Calculated properties

1. Cu<sub>2</sub>Ca<sub>2</sub>Si [C2/c]: DFT (r2SCAN) volume-normalized absorption cross section of a small nanosphere in water (400–700 nm) 24 μm²/μm³, volume-normalized absorption cross section of a small nanosphere in water (700–1350 nm) 5.3 μm²/μm³
2. SnIrNiLaP [P4/nmm]: DFT (r2SCAN) volume-normalized absorption cross section of a small nanosphere in water (400–700 nm) 14 μm²/μm³, volume-normalized absorption cross section of a small nanosphere in water (700–1350 nm) 5.4 μm²/μm³
3. Ba2CuZn3Ge4 [P-4m2]: DFT (r2SCAN) volume-normalized absorption cross section of a small nanosphere in water (400–700 nm) 15 μm²/μm³, volume-normalized absorption cross section of a small nanosphere in water (700–1350 nm) 8.0 μm²/μm³
4. Sn<sub>4</sub>InPd<sub>15</sub> [P4/mmm]: DFT (r2SCAN) volume-normalized absorption cross section of a small nanosphere in water (400–700 nm) 14 μm²/μm³, volume-normalized absorption cross section of a small nanosphere in water (700–1350 nm) 2.7 μm²/μm³
5. TlPtFr [C2/m]: DFT (r2SCAN) volume-normalized absorption cross section of a small nanosphere in water (400–700 nm) 17 μm²/μm³, volume-normalized absorption cross section of a small nanosphere in water (700–1350 nm) 6.0 μm²/μm³
6. Zn<sub>3</sub>AgY<sub>4</sub> [P4/mmm]: DFT (r2SCAN) volume-normalized absorption cross section of a small nanosphere in water (400–700 nm) 19 μm²/μm³, volume-normalized absorption cross section of a small nanosphere in water (700–1350 nm) 7.3 μm²/μm³
7. Al<sub>5</sub>Ta<sub>2</sub>Ge<sub>5</sub> [Cmcm]: DFT (r2SCAN) volume-normalized absorption cross section of a small nanosphere in water (400–700 nm) 7.9 μm²/μm³, volume-normalized absorption cross section of a small nanosphere in water (700–1350 nm) 3.5 μm²/μm³
8. SnGa<sub>3</sub>Cu<sub>4</sub>Y<sub>2</sub> [P-4m2]: DFT (r2SCAN) volume-normalized absorption cross section of a small nanosphere in water (400–700 nm) 20 μm²/μm³, volume-normalized absorption cross section of a small nanosphere in water (700–1350 nm) 5.7 μm²/μm³